DFT results

According to r2SCAN, BaCa(CO3)2 (space group P321) has an αe of 4.34, an electron polaron binding energy Ep of 226 meV, a m*_pol (electron) of 3.1 m_0, an αh of 8.60 and a mean polar LO phonon energy of 49 meV.
At the r2SCAN level, MnIn2Cr2S6 (space group C2/m) shows a root-mean-square displacement of chromium atoms along a at 298 K of 0.081 angstrom, an RMS atomic displacement (Cr, b axis, 298 K) of 0.085 angstrom, a 298 K rms displacement ⟨u_c²⟩^(1/2) of chromium atoms of 0.083 angstrom, a root-mean-square displacement of sulfur atoms along a at 298 K of 0.090 angstrom, an RMS atomic displacement (S, b axis, 298 K) of 0.088 angstrom and a 298 K rms displacement ⟨u_c²⟩^(1/2) of sulfur atoms of 0.094 angstrom.
According to HISS, the (001) surface of CoNi2Al2 (space group I4/mmm) (7.2 Å film) (remark: doubtful: it includes the strain energy of another functional's geometry) has a surface energy γ of 2.29 J m-2.
At the PBEsol+U level, RbCrSe2 (space group R-3m) (spins 90° spiral) shows a highest spin moment of any atom of 3.135 μ_B and a magnetic energy difference ΔE vs. the FM-start calculation of 90.51 meV per Cr atom.
At the r2SCAN level, ScMgZn (space group P6_3/mmc) shows a C11 of 120 GPa, a C12 of 59.6 GPa, a C13 of 17.5 GPa, a C33 of 159 GPa and a C44 of 33.8 GPa.
At the r2SCAN level, KBaB5O9 (space group P2_1/c) (at 300 K) shows a median heat-carrier speed in the least thermally conductive direction of 1.5 km/s and a median lifetime of the phonons responsible for heat conduction along the hardest heat-flow direction of 6.8 ps.
At the r2SCAN level, La3In (space group I4/mmm) shows an interband contribution to ε2 at 3 eV of 9.6 and an interband contribution to ε2 at 5 eV of 5.3.
According to HSE06+D3(BJ), Br (space group C2/m) (at 2 GPa) has a calculated direct gap Eg,dir of 1.233 eV.